Computed values

Within HSE06, a copper interstitial defect (Cu_i) in O60Sc40 glass (mean over sites) (remark: this method failed its lab check; a learned potential made the glass) is found to have a transition level above valence band (0/-1) of 4.00 eV, a transition level below conduction band (0/-1) of 1.49 eV, a transition level above valence band (+1/-1) of 4.26 eV and a transition level below conduction band (+1/-1) of 1.23 eV. Within r2SCAN, VIr3In2 [P4/mmm, no. 123] is found to have a mean Bader basin volume (V) of 8.7 Å³, a mean Bader basin volume (Ir) of 19.3 Å³ and a mean Bader basin volume (In) of 14.1 Å³. CuTi(PO4)2 [P21/m] was studied in r2SCAN+U, where its energy above hull equals 24 meV/atom and its density equals 3.57 g/cm³. Electron carriers in ordered CdTe0.75Se0.25 [Pmm2, no. 25] was studied in r2SCAN + spin-orbit coupling, where its Seebeck coefficient at 600 K (doping 1e+18 per cm³) equals -284 μV/K and its Seebeck coefficient at 600 K (doping 1e+19 per cm³) equals -120 μV/K. Hf2BBi [P63/mmc, no. 194] was studied in r2SCAN+rVV10, where its net magnetic moment equals 0.00 μB per atom. Within PET-MAD-S 1.6 (machine-learned potential), Ta2GaC [R3m, no. 160] is found to have a volume of 14.1 Å³ per atom. Free holes in CuIn5Se4S4 [P-42m, no. 111] was studied in HSE06 + spin-orbit coupling, where its highest power factor over relaxation time (600 K) equals 22 ×10¹⁰ W/(m K² s) and its highest power factor over relaxation time (900 K) equals 24 ×10¹⁰ W/(m K² s). As measured, KVO3 (Pbcm) has a formation enthalpy of -1170 kJ/mol (orthorhombic). Within PBE+U, KVO3 [Pbcm, no. 57] is found to have a formation energy of -2.44 eV per atom. RhCo3 [P63/mmc] was studied in HSE06, where its density of states within about 0.4 eV of the Fermi level equals 0.438 states/eV per atom, its spin polarisation near the Fermi level equals -52.28 % and its largest spin moment on one atom equals 2.186 μB. Ruddlesden-Popper Ca3Ru2O7 was studied in r2SCAN, where its mean phonon frequency (Ca) equals 212 cm-1, its mean phonon frequency (Ru) equals 245 cm-1 and its mean phonon frequency (O) equals 390 cm-1. Within PBEsol+DMFT, Ba2NiAuAs2 [P-6m2, no. 187] is found to have a calculated band gap of 0.00 eV. Within r2SCAN+rVV10, Cu2CdTe3O8Cl2 [P2/c, no. 13] is found to have an energy above hull of 7 meV/atom, a cohesive energy of 3.76 eV/atom, a density of 5.20 g/cm³ and a formation energy with spin-orbit coupling of -1.090 eV/atom. Within r2SCAN+rVV10 shifted to the HSE06 gap, C8H10CdK2N2 [C2/c] is found to have a refractive index at 589 nm (along b) of 1.61, a refractive index at 589 nm (at 32° from c) of 1.65 and a refractive index at 589 nm (at 11° from a) of 1.68. Within r2SCAN, Ni4PdCu [C2/m, no. 12] is found to have a bulk modulus of 195 GPa. Within r2SCAN+rVV10, a LaScSe3(1 0 0) slab [Pnma, no. 62] is found to have a surface energy of 0.80 J/m². Within r2SCAN+rVV10, Immm V3B4(001) on R-3m RbYS2(10-14), fit 2 is found to have a shortest distance across of 2.38 Å and an interface dipole of 1.34 eV.